crystal & symmetry & method & result \\
\hline
BaScPt2Ga2 & P-3m1 & r2SCAN meta-GGA & unit cell volume 131.5 Å³; number of formula units Z 1; volume per atom 21.91 Å³ \\
Tl2ThCl6 & Fm-3m & r2SCAN meta-GGA & unit cell volume (36 atoms) 1136 Å³; volume per atom 31.55 Å³ \\
Sb4SiTe7 & P-3m1 & r²SCAN+rVV10 & unit cell volume (12 atoms) 375.1 Å³ \\
LiBa4Ta3O12 & Im-3m & GGA-PBEsol & unit cell volume 545.6 Å³; number of formula units Z 2; volume per atom 13.64 Å³ \\
Pb3BeSSe3 & Cm & GGA-PBEsol & unit cell volume (Z = 2) 423.7 Å³ \\
Ti3Cu3Sb4 & P21/c & r²SCAN+rVV10 & unit cell volume 744.8 Å³; number of formula units Z 4 \\
WCrSi2C4 & P3m1 & GGA-PBEsol & unit cell volume (Z = 1) 87.42 Å³; volume per atom 10.93 Å³ \\
Ti6Nb4CoPd & I4/mmm & r2SCAN meta-GGA & unit cell volume (Z = 2) 391.4 Å³ \\
CaHF & F-43m & PET-MAD-S 1.6 (machine-learned potential) & unit cell volume (12 atoms) 159.2 Å³; volume per atom 13.27 Å³ \\
NbOs & Pm-3m & GGA-PBE & unit cell volume 32.36 Å³; number of atoms in the cell 2 \\
Pb5MgTeSe3S2 & I4mm & PET-OMat-S (machine-learned potential) & unit cell volume 1385 Å³; number of formula units Z 4 \\
LuN2 & Fm-3m & PET-OMat-S (machine-learned potential) & unit cell volume (12 atoms) 153.7 Å³ \\